First-principles data

When monoclinic Ni2FeSe4 in C2/m, monoclinic is calculated with DFT (r2SCAN), the logarithmic derivative of the magnetic moment with respect to volume is 1.11 and the modulus of hydrostatic compression is 67.4 GPa.
We ran DFT (r2SCAN) on Ti2PdIn in P21/m and found that its logarithmic derivative of the magnetic moment with respect to volume is 0.56 and its modulus of hydrostatic compression is 126 GPa.
We ran DFT (r2SCAN) on tetragonal Nb4CrRu3 in P4/mmm, tetragonal and found that its logarithmic derivative of the magnetic moment with respect to volume is 5.38 and its modulus of hydrostatic compression is 240 GPa.
When orthorhombic Sc3Fe in Cmcm, orthorhombic is calculated with DFT (r2SCAN), the logarithmic derivative of the magnetic moment with respect to volume is 1.23 and the modulus of hydrostatic compression is 60.8 GPa.
When cubic Sr2Ca6PtAg in Fm-3m, cubic is calculated with DFT (r2SCAN), the logarithmic derivative of the magnetic moment with respect to volume is -0.26 and the modulus of hydrostatic compression is 23.7 GPa.
When tetragonal La3Ag2Ga in P4/mmm, tetragonal is calculated with DFT (r2SCAN), the logarithmic derivative of the magnetic moment with respect to volume is -2.56.
We ran DFT (r2SCAN) on orthorhombic GdRhIn2 in Cmcm, orthorhombic and found that its logarithmic derivative of the magnetic moment with respect to volume is 0.04 and its modulus of hydrostatic compression is 93.3 GPa.
We ran DFT (r2SCAN) on Rh3PdPt4 in I4/mmm and found that its logarithmic derivative of the magnetic moment with respect to volume is 5.69 and its modulus of hydrostatic compression is 239 GPa.
When Sc3C2 in R-3c is calculated with DFT (r2SCAN), the logarithmic derivative of the magnetic moment with respect to volume is 2.56 and the modulus of hydrostatic compression is 131 GPa.
We ran DFT (r2SCAN) on tetragonal Sr5Au2Bi in I4/mcm, tetragonal and found that its logarithmic derivative of the magnetic moment with respect to volume is -0.28 and its modulus of hydrostatic compression is 29.9 GPa.
We ran DFT (r2SCAN) on NbMn3Ga2C2 in P3m1 and found that its logarithmic derivative of the magnetic moment with respect to volume is 1.00 and its modulus of hydrostatic compression is 147 GPa.
When tetragonal LaCo2SnSb in P4/nmm, tetragonal is calculated with DFT (r2SCAN), the logarithmic derivative of the magnetic moment with respect to volume is 5.21 and the modulus of hydrostatic compression is 101 GPa.